First-principles data

According to HSE06, on the structure from r²SCAN, of the electrons alone, at long wavelengths, BaPbCl4 (space group Pmc2_1) has a HSE06 refractive index of 1.908 and an optical birefringence from the HSE06 hybrid functional of 0.051.